Calculated properties

SrZn2As2 (P-3m1), temperature: 300; Boltzmann equation in r2SCAN; directionally averaged lattice thermal conductivity κL at 300 K from the r2SCAN phonon BTE: 5.01 W/m-K; lowest directional κL at 300 K (r2SCAN, phonon BTE): 3.28 W/m-K; κL anisotropy (max/min) at 300 K from the r²SCAN phonon BTE: 1.79; mean relative spectral width of the phonon modes at 300 K from Boltzmann transport theory at the r²SCAN level: 2.08 %; off-diagonal share of the lattice thermal conductivity at 300 K from r2SCAN Boltzmann transport: 2.36 %
ordered Y2P0.5Sb0.5Bi (#10); MN15-L; calculated electronic band gap: 0.00 eV
Sc5Al2 (#166); r2SCAN meta-GGA; Sc 3d projected DOS at the Fermi level (states/eV per Sc atom): 0.96; Al 3p projected DOS at the Fermi level (states/eV per Al atom): 0.28
Al2Te3 (Imm2); PET-OMAD-S (machine-learned potential); average volume per atom: 31.0 Å³ per atom
Mg5In6 (#2); r2SCAN meta-GGA; optical reflectivity R at 450 nm: 79 %; optical reflectivity R at 550 nm: 74 %; optical reflectivity R at 633 nm: 71 %; optical reflectivity R at 650 nm: 71 %
ScGa2AlN4 (Cmmm), +3% biaxial strain in the (010) plane; TPSS; average volume per atom: 10.1 Å³ per atom
InSbSe (Pm), As on Se's site, site 1a at 0.6 0 0.86, in the growth that favours it most; r2SCAN+rVV10 with HSE06 band edges; defect formation enthalpy with the Fermi energy at midgap: 0.50 eV
Ti4IrAg (#123); r2SCAN meta-GGA; average volume per atom: 16.3 Å³ per atom